{"formula": "monoclinic C4MnNS5", "sg": "#15", "case": "at p = 1 GPa", "xc": "rVV10", "d_max from Mn to its first coordination shell [Å]": 1.843, "ΔV/V_0 [%]": -7.815}